InBP2 [P-4m2]
functional: r2SCAN meta-GGA
volume of the conventional unit cell: 142.7 Å³
number of formula units Z: 2
volume per atom: 17.84 Å³

PbNaLi2 [Fm-3m]
functional: r2SCAN meta-GGA
volume of the conventional unit cell (16 atoms): 341.9 Å³

ScLuLa2O6 [P3m1]
functional: GGA-PBE
volume of the conventional unit cell (Z = 1): 145.3 Å³

Zn2Mg2La [I4/mmm]
functional: r2SCAN meta-GGA
volume of the conventional unit cell: 229.8 Å³
number of atoms in the cell: 10

Mo2WReP4I4 [Pm]
functional: optB88-vdW
volume of the conventional unit cell: 285.1 Å³
number of atoms in the cell: 12

Nb2HfCN2 [I4mm]
functional: r2SCAN meta-GGA
volume of the conventional unit cell: 135.6 Å³
number of formula units Z: 2

Ir3Ba2O8 [R-3m]
functional: r2SCAN meta-GGA
volume of the conventional unit cell (hexagonal axes, 39 atoms): 595.5 Å³

Pd6AlSn2 [P-62m]
functional: r2SCAN meta-GGA
volume of the conventional unit cell (Z = 1): 146.6 Å³
volume per atom: 16.29 Å³